{"formula": "monolayer Bi2Te3 on Cu(111)", "xc": "r2SCAN+rVV10 with HSE06 band edges", "remark": "this method failed a lab check: a barrier's change between two contacts, against spectra", "hole barrier [eV]": 1.48}
{"formula": "film of a-Hf0.7Sc0.3O1.13N0.48 on GaN", "xc": "r2SCAN with hybrid band edges", "remark": "a learned potential made the glass", "hole barrier [eV]": 0.0750}
{"formula": "film of Pt3Pb on a-HfO2", "xc": "r2SCAN with HSE06 band edges", "remark": "a learned potential made the glass; doubtful", "hole barrier [eV]": 3.256}
{"formula": "film of a-Hf0.6Sn0.4O2 on GaN", "xc": "r2SCAN with hybrid band edges", "remark": "a learned potential made the glass", "hole barrier [eV]": 1.138}
{"formula": "largely disordered Pb on amorphous ZrO2 with 2 O/nm² between them", "xc": "r2SCAN with HSE06 band edges", "remark": "a learned potential made the glass; doubtful", "hole barrier [eV]": 3.43}
{"formula": "amorphous Be0.6La0.4O1.03N0.11 on GaN", "xc": "r2SCAN with hybrid band edges", "remark": "a learned potential made the glass", "hole barrier [eV]": 0.181}
{"formula": "film of Ni3Hf on a-HfO2", "xc": "r2SCAN with HSE06 band edges", "remark": "a learned potential made the glass; doubtful", "hole barrier [eV]": 3.94}
{"formula": "film of a-La0.8B0.2O1.5 on 4H-SiC", "xc": "r2SCAN with hybrid band edges", "remark": "a learned potential made the glass", "hole barrier [eV]": 1.93}